Calculations on K2PdBi (Cmcm, orthorhombic) with r²SCAN+rVV10 yield a conventional cell volume (16 atoms) of 517.8 Å³ and a volume per atom of 32.36 Å³.

Calculations on Ga4AlAs2Sb3 (Cm, monoclinic) with DFT-r2SCAN yield a unit cell volume (20 atoms) of 527.1 Å³.

Calculations on LiLa3Se4 (I4/mmm, tetragonal) with LAK yield a volume of the conventional unit cell of 459.5 Å³ and a number of atoms in the cell of 16.

With PBE+U, we obtain for Ba3VF10 (Cmcm, orthorhombic) a cell volume V of 880.3 Å³, a number of formula units Z of 4 and a volume per atom of 15.72 Å³.

With DFT (LDA), we obtain for rubidium iodate (R3m, rhombohedral) a volume of the conventional unit cell (hexagonal axes, 15 atoms) of 246.5 Å³ and a volume per atom of 16.43 Å³.

Calculations on Zr9Ga2C6 (P-3m1, trigonal) with DFT-r2SCAN yield a unit cell volume (17 atoms) of 267.4 Å³.

Calculations on VMnB4 (Pmmm) with DFT-PBE yield a unit cell volume of 46.26 Å³ and a number of formula units Z of 1.

With PET-OMat-S+D3(BJ) (machine-learned potential), we obtain for Ga2AlBAs4 (Pm, monoclinic) a cell volume V (Z = 1) of 162.9 Å³ and a volume per atom of 20.37 Å³.

With DFT-r2SCAN, we obtain for ReIrSi3 (Pcca) a unit cell volume of 285.8 Å³ and a number of atoms in the cell of 20.

Calculations on Ba3MgS3Cl2 (Pnma, orthorhombic) with r²SCAN+rVV10 yield a conventional cell volume (Z = 4) of 1017 Å³.

With MACE-MPA-0 (machine-learned potential), we obtain for MgCd5O6 (P3m1, trigonal) a cell volume V of 195.3 Å³ and a number of atoms in the cell of 12.

Calculations on SnHfO4 (Pnc2) with AM05 yield a cell volume of 145.6 Å³ and a number of formula units Z of 2.

With PET-OMat-S (machine-learned potential), we obtain for Pb2HgSeTe2 (I4mm, tetragonal) a unit cell volume (Z = 2) of 389.0 Å³ and a volume per atom of 32.41 Å³.

Calculations on RuZn6 (Fm-3m, cubic) with DFT-r2SCAN yield a conventional cell volume of 416.7 Å³ and a number of atoms in the cell of 28.

With SevenNet-0 (machine-learned potential), we obtain for InGaAl2O6 (Pm, monoclinic) a cell volume of 222.2 Å³ and a number of formula units Z of 2.

With DFT (LDA), we obtain for LiSbO2 (P3m1, trigonal) a unit cell volume of 57.64 Å³ and a number of formula units Z of 1.